Simulation summary

## Ti4ZnC2As (P-6m2)
r²SCAN results
bare conduction-electron plasma energy E$_{p}$: 3.57 eV
minimum unscreened plasma energy over polarizations: 2.01 eV
lowest bulk plasmon energy: 17.44 eV
solar absorptance α$_{s}$ (opaque): 46 %
luminous transmittance of a 10 nm thick film: 29 %
width of the hyperbolic region: 0.00 eV

## NaSnBr₃ (Cmc2₁)
r2SCAN+rVV10 shifted to the HSE06 gap results
refractive index in the long-wavelength limit: 2.09
optical permittivity ε$_{opt}$: 4.36
index of refraction n for 589 nm light: 2.21
long-wavelength Δn: 0.013
double refraction for 589 nm light: 0.007
Abbe's number: 11

## Ba1 Ca3 Zn3 (R$\bar{3}$m, No. 166)
r²SCAN results
ω$_{p}$: 2.44 eV
√⟨v_F²⟩: 3.74 ×10⁵ m/s
ρ$_{0λ}$ product: 34.1 ×10⁻¹⁶ Ω m²
minimum unscreened plasma frequency: 2.35 eV
largest principal value of ω$_{p}$: 2.49 eV
ρλ along the most favorable axis: 32.9 ×10⁻¹⁶ Ω m²

## Cd2 Hg5 Te7 (R3m, No. 160)
MACE-MPA-0 (machine-learned potential) results
frequency of the lowest Γ-point optical mode (negative values denote imaginary frequencies): 13.71 cm⁻¹

## Eu1 O6 Ru1 Sr2 (P2$_{1}$/c, No. 14)
r²SCAN results
calculated smallest valence-to-conduction band separation at the same k-point: 0.61 eV

## Ba1 Fe1 O6 Sb1 (P312, No. 149), spins antiparallel between neighbouring (0001) planes
r²SCAN results
net magnetic moment μ: 0.00 μ_B/atom

## Ba1 O5 V2 (C2/m, No. 12)
PET-OMat-S (machine-learned potential) results
frequency of the lowest Γ-point optical mode (negative values denote imaginary frequencies): -258.0 cm⁻¹

## Bi15 Ru1 Sb16 Sc32(100) (Pm$\bar{3}$m, No. 221)
r²SCAN results
remark: on the Sc8RuBi6Sb side of (100), next to Ru and Sc
E$_{a}$(N$_{2}$* dissociation, r2SCAN): 0.80 eV
E$_{FS}$(N$_{2}$ dissociation, adjacent fragments, r²SCAN): -3.18 eV

## Au4PdIn (C2/m)
r²SCAN results
density: 15.91 g/cm^3
nearest-neighbor distance averaged over all atoms: 2.868 Å
lattice parameter a: 5.078 Å
unit-cell edge length b: 8.857 Å
lattice parameter c: 5.003 Å
β angle of the conventional unit cell: 110.6 °

## Ca2 Cs3 S6 U1 (C2/m, No. 12)
r2SCAN+rVV10 results
hull distance: 0.0 meV per atom
crystal binding energy relative to isolated atoms: 4.53 eV per atom
density: 4.31 g/cm^3
formation enthalpy with spin-orbit coupling: -1.936 eV per atom

## LiBaYO3 (Cmcm)
r²SCAN results
electron effective mass m*: 0.59 mₑ

## FeCu2Zn (P4/mmm)
GGA-PBEsol results
remark: doubtful
density: 8.758 g/cm^3
nearest-neighbor distance averaged over all atoms: 2.536 Å
lattice parameter a: 2.555 Å
lattice parameter c: 7.213 Å
average distance from the Fe site to its 12 nearest neighbors: 2.539 Å